First-principles data

compound  symmetry  functional  remark  result
LaSeF  P63/mmc  DFT-r2SCAN  -  highest lattice vibrational frequency 365 cm^-1; maximum ω<sub>LO</sub>(Γ) 365 cm^-1; arithmetic mean of the phonon frequencies 170 cm^-1; Θ<sub>D</sub> from the first moment of the phonon DOS 325 K; widest gap in the phonon density of states 41 cm^-1; vibrational energy at 0 K 31.5 meV atom⁻¹
cubic SnV<sub>4</sub>S<sub>8</sub>  No. 216  DFT-r2SCAN  may be too low, without LO-TO splitting  highest lattice vibrational frequency 418 cm^-1
BaCaGa4O8  P-31m  DFT-r2SCAN  -  highest lattice vibrational frequency 884 cm^-1; maximum ω<sub>LO</sub>(Γ) 884 cm^-1; arithmetic mean of the phonon frequencies 344 cm^-1; Θ<sub>D</sub> from the first moment of the phonon DOS 660 K; widest gap in the phonon density of states 127 cm^-1; vibrational energy at 0 K 63.9 meV atom⁻¹
orthorhombic In<sub>2</sub>RhS<sub>4</sub>  No. 74  DFT-r2SCAN  -  highest lattice vibrational frequency 353 cm^-1; arithmetic mean of the phonon frequencies 200 cm^-1; Θ<sub>D</sub> from the first moment of the phonon DOS 384 K; widest gap in the phonon density of states 27 cm^-1; vibrational energy at 0 K 37.3 meV atom⁻¹; gravimetric heat capacity at constant volume (298 K) 0.346 J g⁻¹ K⁻¹
C7H6CuN4  Cmcm  r2SCAN+rVV10  -  highest lattice vibrational frequency 3229 cm^-1; arithmetic mean of the phonon frequencies 1062 cm^-1; Θ<sub>D</sub> from the first moment of the phonon DOS 2038 K; widest gap in the phonon density of states 1388 cm^-1; vibrational energy at 0 K 197.6 meV atom⁻¹; gravimetric heat capacity at constant volume (298 K) 0.807 J g⁻¹ K⁻¹
monoclinic GdO<sub>2</sub>  No. 12  DFT-r2SCAN  -  highest lattice vibrational frequency 865 cm^-1; arithmetic mean of the phonon frequencies 315 cm^-1; Θ<sub>D</sub> from the first moment of the phonon DOS 604 K; widest gap in the phonon density of states 309 cm^-1; vibrational energy at 0 K 58.5 meV atom⁻¹; gravimetric heat capacity at constant volume (298 K) 0.320 J g⁻¹ K⁻¹
CsInAl2I8  R-3  r2SCAN+rVV10  -  highest lattice vibrational frequency 361 cm^-1; maximum ω<sub>LO</sub>(Γ) 361 cm^-1
Ba2MnAlS5  Cmc21  r2SCAN+rVV10  has imaginary modes; may be too low, without LO-TO splitting  highest lattice vibrational frequency 497 cm^-1
BaDy2MnO5  Pnma  r2SCAN+U  -  highest lattice vibrational frequency 618 cm^-1; maximum ω<sub>LO</sub>(Γ) 608 cm^-1; arithmetic mean of the phonon frequencies 272 cm^-1; Θ<sub>D</sub> from the first moment of the phonon DOS 522 K; widest gap in the phonon density of states 0 cm^-1; vibrational energy at 0 K 50.6 meV atom⁻¹
monoclinic NiCrO<sub>4</sub>·H<sub>2</sub>O  No. 15  r2SCAN+U  -  highest lattice vibrational frequency 3338 cm^-1; maximum ω<sub>LO</sub>(Γ) 3338 cm^-1; arithmetic mean of the phonon frequencies 700 cm^-1; Θ<sub>D</sub> from the first moment of the phonon DOS 1342 K; widest gap in the phonon density of states 1617 cm^-1; vibrational energy at 0 K 130.1 meV atom⁻¹
monoclinic SrMnO<sub>4</sub>  No. 14  r2SCAN+U  may be too low, without LO-TO splitting  highest lattice vibrational frequency 956 cm^-1
orthorhombic Y<sub>2</sub>P<sub>4</sub>O<sub>13</sub>  No. 20  DFT-r2SCAN  -  highest lattice vibrational frequency 1345 cm^-1; maximum ω<sub>LO</sub>(Γ) 1345 cm^-1; arithmetic mean of the phonon frequencies 512 cm^-1; Θ<sub>D</sub> from the first moment of the phonon DOS 982 K; widest gap in the phonon density of states 136 cm^-1; vibrational energy at 0 K 95.2 meV atom⁻¹
orthorhombic MnPO<sub>4</sub>  No. 62  r2SCAN+U  -  highest lattice vibrational frequency 1164 cm^-1; maximum ω<sub>LO</sub>(Γ) 1163 cm^-1; arithmetic mean of the phonon frequencies 496 cm^-1; Θ<sub>D</sub> from the first moment of the phonon DOS 951 K; widest gap in the phonon density of states 136 cm^-1; vibrational energy at 0 K 92.2 meV atom⁻¹
γ-GeSe  -  r2SCAN+rVV10  may be too low, without LO-TO splitting  highest lattice vibrational frequency 259 cm^-1
monoclinic Sn<sub>2</sub>P<sub>2</sub>S<sub>6</sub>  No. 14  DFT-r2SCAN  -  highest lattice vibrational frequency 594 cm^-1; maximum ω<sub>LO</sub>(Γ) 593 cm^-1; arithmetic mean of the phonon frequencies 232 cm^-1; Θ<sub>D</sub> from the first moment of the phonon DOS 446 K; widest gap in the phonon density of states 98 cm^-1; vibrational energy at 0 K 43.2 meV atom⁻¹
rhombohedral MgCo<sub>2</sub>SbO<sub>6</sub>  No. 146  r2SCAN+U  -  highest lattice vibrational frequency 694 cm^-1; maximum ω<sub>LO</sub>(Γ) 691 cm^-1; arithmetic mean of the phonon frequencies 399 cm^-1; Θ<sub>D</sub> from the first moment of the phonon DOS 766 K; widest gap in the phonon density of states 48 cm^-1; vibrational energy at 0 K 74.3 meV atom⁻¹
monoclinic K<sub>4</sub>P<sub>2</sub>S<sub>6</sub>·4H<sub>2</sub>O  No. 14  DFT-r2SCAN  -  highest lattice vibrational frequency 3610 cm^-1; maximum ω<sub>LO</sub>(Γ) 3610 cm^-1; arithmetic mean of the phonon frequencies 711 cm^-1; Θ<sub>D</sub> from the first moment of the phonon DOS 1365 K; widest gap in the phonon density of states 1707 cm^-1; vibrational energy at 0 K 132.3 meV atom⁻¹
half-Heusler MgCuSb  F-43m  DFT-r2SCAN  -  highest lattice vibrational frequency 273 cm^-1; arithmetic mean of the phonon frequencies 159 cm^-1; Θ<sub>D</sub> from the first moment of the phonon DOS 304 K; widest gap in the phonon density of states 44 cm^-1; vibrational energy at 0 K 29.5 meV atom⁻¹; gravimetric heat capacity at constant volume (298 K) 0.338 J g⁻¹ K⁻¹
Na2CaV4O12  P4/nbm  DFT-r2SCAN  -  highest lattice vibrational frequency 1024 cm^-1; maximum ω<sub>LO</sub>(Γ) 1017 cm^-1; arithmetic mean of the phonon frequencies 387 cm^-1; Θ<sub>D</sub> from the first moment of the phonon DOS 742 K; widest gap in the phonon density of states 122 cm^-1; vibrational energy at 0 K 71.9 meV atom⁻¹
monoclinic SrAl<sub>2</sub>Cl<sub>8</sub>  No. 13  r2SCAN+rVV10  -  highest lattice vibrational frequency 544 cm^-1; maximum ω<sub>LO</sub>(Γ) 544 cm^-1; arithmetic mean of the phonon frequencies 201 cm^-1; Θ<sub>D</sub> from the first moment of the phonon DOS 385 K; widest gap in the phonon density of states 128 cm^-1; vibrational energy at 0 K 37.3 meV atom⁻¹
monoclinic C<sub>3</sub>H<sub>9</sub>BF<sub>3</sub>P  No. 11  r2SCAN+rVV10  -  highest lattice vibrational frequency 3149 cm^-1; arithmetic mean of the phonon frequencies 1105 cm^-1; Θ<sub>D</sub> from the first moment of the phonon DOS 2120 K; widest gap in the phonon density of states 1545 cm^-1; vibrational energy at 0 K 205.5 meV atom⁻¹; gravimetric heat capacity at constant volume (298 K) 1.27 J g⁻¹ K⁻¹
Ba5Y8Mn4O21  I4/m  r2SCAN+U  -  highest lattice vibrational frequency 614 cm^-1; maximum ω<sub>LO</sub>(Γ) 605 cm^-1; arithmetic mean of the phonon frequencies 275 cm^-1; Θ<sub>D</sub> from the first moment of the phonon DOS 528 K; widest gap in the phonon density of states 0 cm^-1; vibrational energy at 0 K 51.1 meV atom⁻¹
monoclinic Cs<sub>2</sub>SrCd<sub>2</sub>Te<sub>4</sub>  No. 12  r2SCAN+rVV10  -  highest lattice vibrational frequency 175 cm^-1; maximum ω<sub>LO</sub>(Γ) 175 cm^-1; arithmetic mean of the phonon frequencies 83 cm^-1; Θ<sub>D</sub> from the first moment of the phonon DOS 160 K; widest gap in the phonon density of states 0 cm^-1; vibrational energy at 0 K 15.5 meV atom⁻¹
olivine-type Mg<sub>2</sub>SiS<sub>4</sub>  -  DFT-r2SCAN  -  highest lattice vibrational frequency 594 cm^-1; maximum ω<sub>LO</sub>(Γ) 594 cm^-1; arithmetic mean of the phonon frequencies 266 cm^-1; Θ<sub>D</sub> from the first moment of the phonon DOS 510 K; widest gap in the phonon density of states 76 cm^-1; vibrational energy at 0 K 49.5 meV atom⁻¹